Compound & Space group & Functional & Result \\
\hline
sodium gold oxide Na3AuO2 & Ibam & r²SCAN shifted to the HSE06 gap & refractive index at 589 nm (along a) 2.07; refractive index at 589 nm (along b) 2.06; refractive index at 589 nm (along c) 2.29 \\
Pu2Cl3F2 & C2/m & r²SCAN shifted to the HSE06 gap & refractive index at 589 nm (at 36° from c) 1.66; refractive index at 589 nm (at 31° from a) 1.98; refractive index at 589 nm (at 40° from b) 2.07 \\